We ran r2SCAN+rVV10 on La<sub>8</sub>GeSb<sub>5</sub> (I-4) and found that its first-neighbor distance r(La–Ge) is 3.08 angstrom and its first-neighbor distance r(La–Sb) is 3.21 angstrom.